First-principles data

Task: estimate the GGA-PBEsol result for HfAl5 [Cmmm].
Answer: lowest ω$_{opt}$(Γ) (< 0 if imaginary) 148.4 cm-1

Q: What does r2SCAN+rVV10 shifted to the HSE06 gap give for Rb2GaBS4 [Fddd]?
A: The RI (long-wavelength limit) is 1.96, the high-frequency dielectric constant ε$_∞$ is 3.86, the optical constant n at 589 nm is 2.02, the Δn (long-wavelength limit) is 0.161, the birefringence at 589 nm is 0.179 and the Abbe no. is 26.

Task: estimate the r2SCAN shifted to the HSE06 gap result for K$_7$NbO$_{24}$S$_6$ [R$\bar{3}$].
Answer: lowest photon energy with direct absorption coefficient α$_{dir}$ ≥ 1 μm⁻¹ 4.51 eV, computed onset–gap separation (E$_{onset}$ − E$_{gap}$) 0.01 eV, lowest photon energy with direct absorption coefficient α$_{dir}$ ≥ 10 μm⁻¹ 4.82 eV, α$_{dir}$(589 nm) 0.00 per μm and ideal solar cell efficiency η (thickness L = 0.5 μm, direct absorption) 0.0 %

Q: What does r2SCAN+rVV10 give for CCuN$_2$ [Cmcm] (remark: without LO-TO splitting)?
A: The top zone-centre optical mode is 2042 cm-1.

Task: estimate the r2SCAN+rVV10 result for C$_{12}$H$_9$Ag$_3$As$_2$N$_2$O$_{12}$ [P$\bar{1}$].
Answer: area-normalized exfoliation energy 15.4 meV/Å², energy per atom required to isolate a layer from the bulk 10 meV atom⁻¹, depth of the monolayer valence band maximum below the vacuum level 5.18 eV and depth of the monolayer conduction band minimum below the vacuum level 4.17 eV

Q: What does r2SCAN+rVV10 give for Au$_2$Se$_4$SiSr [I222]?
A: The EFG V$_{zz}$ (Sr) is -5.91 ×10²¹ V/m², the Sr-site field-gradient asymmetry parameter is 0.33, the magnitude of C$_Q$(Sr) is 43.6 MHz and the highest Sr NQR frequency is 7.21 MHz.

Task: estimate the r²SCAN result for CmScRh2 [P4/mmm].
Answer: V/N 19 Å³ per atom

Task: estimate the HSE06+SOC result for electrons as charge carriers in Ca$_2$P$_2$S$_6$ [P2$_1$/c].
Answer: maximum power factor divided by relaxation time at 300 K 15 ×10¹⁰ W/(m K² s), maximum power factor divided by relaxation time at 600 K 27 ×10¹⁰ W/(m K² s) and maximum power factor divided by relaxation time at 900 K 32 ×10¹⁰ W/(m K² s)

Task: estimate the r²SCAN result for the point defect $\mathrm{P_{i}}$ in Al$_5$RhSc [P4/mmm] (remark: with the framework broken).
Answer: binding energy for single-P insertion -0.99 eV

Task: estimate the r²SCAN result for AcOPRe [P4/nmm].
Answer: ε″ (interband, 3 eV) 2.9 and ε″ (interband, 5 eV) 5.3

Q: What does r²SCAN give for InIrO$_6$Sr$_2$ [C2/m]?
A: The V/N is 13 Å³ per atom.

Task: estimate the r²SCAN result for AsBaNi$_2$P [I4mm].
Answer: magnitude of C$_Q$(Ni) 4.69 MHz, highest Ni NQR frequency 2.34 MHz, EFG V$_{zz}$ (As) 2.50 ×10²¹ V/m², As-site field-gradient asymmetry parameter 0.00, magnitude of C$_Q$(As) 18.8 MHz and highest As NQR frequency 9.41 MHz

Q: What does r²SCAN give for CaGa$_2$Pt$_4$ [P4$_2$/mnm]?
A: The reflectance (λ = 450 nm) is 54 %, the reflectance (λ = 550 nm) is 56 %, the reflectance (λ = 633 nm) is 53 % and the reflectance (λ = 650 nm) is 54 %.

Task: estimate the HSEsol result for Ti2InC [P63/mmc].
Answer: orientation-averaged shear modulus G 119 GPa, tensile modulus (isotropic) 282 GPa, isotropic Poisson's ratio 0.191, elastic modulus C$_{11}$ 340 GPa, elastic modulus C$_{12}$ 77.8 GPa and elastic modulus C$_{13}$ 62.0 GPa

Task: estimate the r2SCAN+rVV10 with HSE06 band edges result for the point defect $\mathrm{N_{Te}}$ in BiSiTe$_3$ [R$\bar{3}$].
Answer: transition level ε(0/-) measured from the VBM 0.02 eV and transition level ε(0/-) measured down from the CBM 1.22 eV

Task: estimate the r2SCAN+rVV10 with HSE06 band edges result for the Mo$_{0.75}$W$_{0.25}$Te$_2$/WTeS vdW heterojunction (remark: this method failed a lab check: barrier for holes).
Answer: hole barrier from the bottom layer into the top layer -0.946 eV

Task: estimate the DFT-LDA result for In5AlP4As2 [P3m1] (remark: doubtful: the gap is so narrow that the bands may be crossed or inverted).
Answer: computed E$_g$ 0.1 eV

Q: What does r²SCAN give for tetragonal Ru$_2$Si$_3$?
A: The average frequency weighted by the Ru partial VDOS is 221 cm-1 and the average frequency weighted by the Si partial VDOS is 304 cm-1.

Task: estimate the r2SCAN+rVV10 result for As$_3$Te$_4$Y$_8$Zn [R$\bar{3}$m].
Answer: average Y Bader charge 1.71 e, average Zn Bader charge -2.01 e, average As Bader charge -1.97 e and average Te Bader charge -1.44 e

Experimentally, AlCo (Pm-3m) has a Young's modulus of 294 GPa (B2).
Task: estimate the MS2 result for B2 AlCo.
Answer: orientation-averaged shear modulus G 135 GPa, tensile modulus (isotropic) 318 GPa, isotropic Poisson's ratio 0.179, elastic modulus C$_{11}$ 308 GPa, elastic modulus C$_{12}$ 93.4 GPa and elastic modulus C$_{13}$ 93.4 GPa

Q: What does GGA-PBEsol give for IrNb$_2$Pd [P4/mmm]?
A: The ρ(300 K) is 18 uOhm cm.

Task: estimate the PET-MAD-S 1.6 (machine-learned potential) result for As$_4$B$_2$Ga$_3$Sb [Cm].
Answer: V/N 20 Å³ per atom

Task: estimate the r2SCAN+rVV10 result for La8Ge3AsTe4 [R-3m].
Answer: reflectance (λ = 450 nm) 34 %, reflectance (λ = 550 nm) 32 %, reflectance (λ = 633 nm) 30 % and reflectance (λ = 650 nm) 30 %

Q: What does r²SCAN give for Al$_2$FeLaMg [P4/mmm]?
A: The average La Bader charge is 1.15 e, the average Mg Bader charge is 1.34 e, the average Fe Bader charge is -3.82 e and the average Al Bader charge is 0.66 e.

Q: What does HSE06+SOC give for electrons as charge carriers in H$_2$Sr [P6$_3$/mmc]?
A: The Seebeck coefficient at 900 K and a carrier concentration of 1e+18 cm⁻³ is -646 uV/K, the Seebeck coefficient at 900 K and a carrier concentration of 1e+19 cm⁻³ is -448 uV/K, the Seebeck coefficient at 900 K and a carrier concentration of 1e+20 cm⁻³ is -255 uV/K and the Seebeck coefficient at 900 K and a carrier concentration of 1e+21 cm⁻³ is -94 uV/K.

Q: What does r²SCAN give for La2Ir4SnSb3 [P-4m2]?
A: The incompressibility is 142 GPa.

Q: What does r²SCAN give for AgHf$_2$N [Cmcm]?
A: The ε″ (interband, 0.5 eV) is 42, the ε″ (interband, 0.75 eV) is 34, the ε″ (interband, 1 eV) is 30, the ε″ (interband, 1.25 eV) is 27, the ε″ (interband, 1.5 eV) is 29 and the ε″ (interband, 2 eV) is 22.

Task: estimate the r2SCAN+rVV10 result for Cmc2$_1$ WP$_2$(010)/Fm$\bar{3}$m TiC(100).
Answer: interface separation energy 1.64 J m⁻², d$_{min}$ (film–substrate) 1.77 Å and contact potential difference V$_{CPD}$ 0.447 eV

Q: What does LDA (VWN) give for BaCu$_2$Ni [R3m]?
A: The average DOS within approximately ±0.2 eV of the Fermi level is 0.564 states/eV per atom and the mean Fermi velocity ⟨v$_F$⟩ is 4.698 10⁵ m/s.

Q: What does r²SCAN give for ScMoB2 [Pmc21]?
A: The mean interband ε″ (800–2500 nm) is 11.

Task: estimate the r2SCAN+U result for NpO$_8$P$_2$Sr [Cmce].
Answer: net magnetic moment μ 0.2 μB per atom

Q: What does r2SCAN+rVV10 with HSE06 band edges give for the HfSe$_3$/GeBi$_2$Te$_4$ vdW heterojunction (remark: this method failed a lab check: barrier for holes)?
A: The hole barrier from the bottom layer into the top layer is 0.342 eV.